r2SCAN meta-GGA gives Ti2CuSb3 [P-4m2] (remark: the magnetic order is undecided) a magnetic moment of 0.45 μB per formula unit. r2SCAN meta-GGA gives As1 Eu5 Nb4 O20 [C2/c, monoclinic] (remark: the magnetic order is undecided) a magnetic moment of 30.0 μB per formula unit. r2SCAN meta-GGA predicts that Ba3 Li5 N1 [P63/mcm, hexagonal] has a magnetic moment of 0.00 μB per formula unit. HSE06 hybrid DFT predicts that Ca1 O32 S1 Sc7 V7 [Cm, monoclinic] has a magnetic moment of 0.00 μB per formula unit. r2SCAN+rVV10 gives Ag1 Ba1 Ge1 K1 Te4 [I222, orthorhombic] a magnetic moment of 0.00 μB per formula unit. r2SCAN meta-GGA gives Sc4Ru4Ga [I4mm] a magnetic moment of 0.00 μB per formula unit. TM gives B1 Co2 [I4/mcm, tetragonal] a magnetic moment of 2.32 μB per formula unit. r2SCAN+U+rVV10 predicts that Cl4 Cr1 Na1 [C2/c, monoclinic] has a magnetic moment of 3.0 μB per formula unit. r2SCAN meta-GGA gives Ca1 Ga4 Ti2 [I4/mmm, tetragonal] a magnetic moment of 0.00 μB per formula unit. r2SCAN+rVV10 predicts that Na5 Ni1 S4 [I-42m, tetragonal] has a magnetic moment of 0.00 μB per formula unit. LAK predicts that K1 P3 [P1, triclinic] has a magnetic moment of 0.00 μB per formula unit. GGA-PBEsol predicts that Al5 N9 Sn7 Ti18 [Cm, monoclinic] has a magnetic moment of 0.00 μB per formula unit. r2SCAN meta-GGA predicts that F1 Sb1 Sr2 [Cmce, orthorhombic] has a magnetic moment of 0.00 μB per formula unit. vdW-DF-cx predicts that Ca1 Cl6 Ge1 [P312, trigonal] has a magnetic moment of 0.00 μB per formula unit. GGA-PBE predicts that F3 Ir1 [R-3c, rhombohedral] has a magnetic moment of 0.00 μB per formula unit. r2SCAN meta-GGA predicts that Sn7 Ti10 [P-31m, trigonal] has a magnetic moment of 0.00 μB per formula unit. revPBE+D3 gives Heusler Co2TiSi a magnetic moment of 2.0 μB per formula unit. r2SCAN+rVV10 predicts that Ca2HfSnN4 [R-3m] has a magnetic moment of 0.00 μB per formula unit. r2SCAN meta-GGA predicts that Ga1 Li1 S2 [Pna21, orthorhombic] has a magnetic moment of 0.00 μB per formula unit. HSE06 hybrid DFT gives GeO [P4/nmm] a magnetic moment of 0.00 μB per formula unit. r2SCAN meta-GGA gives sanguite (KCuCl3) a magnetic moment of 0.00 μB per formula unit. r2SCAN meta-GGA predicts that MnZn3Te4 [P-42m] has a magnetic moment of 0.00 μB per formula unit. r2SCAN meta-GGA gives Pd2 S1 Se1 [P42, tetragonal] a magnetic moment of 0.00 μB per formula unit. r2SCAN meta-GGA gives C15 ZrFe2 [Fd-3m] a magnetic moment of 3.56 μB per formula unit. r2SCAN meta-GGA predicts that Sn2CoN2 [I4/mmm] (remark: doubtful; another spin order may be lower) has a magnetic moment of 2.43 μB per formula unit. r2SCAN meta-GGA gives Ru6Al5As [Immm] a magnetic moment of 0.00 μB per formula unit. r2SCAN meta-GGA gives ZrMoB2 [Pmc21] a magnetic moment of 0.00 μB per formula unit. r2SCAN+U gives Fe1 O4 Sr2 [C2/m, monoclinic] a magnetic moment of 0.00 μB per formula unit. GGA-PBEsol gives TiCo2Ge [Pm-3m] (remark: another spin order may be lower) a magnetic moment of 1.63 μB per formula unit. r2SCAN meta-GGA predicts that AgC3N4H2 [Pna21] has a magnetic moment of 0.00 μB per formula unit. r2SCAN+U+rVV10 gives Br1 Cl1 V1 [Pbcm, orthorhombic] a magnetic moment of 0.00 μB per formula unit. r2SCAN meta-GGA predicts that Al8 Si1 [I4/mmm, tetragonal] has a magnetic moment of 0.00 μB per formula unit.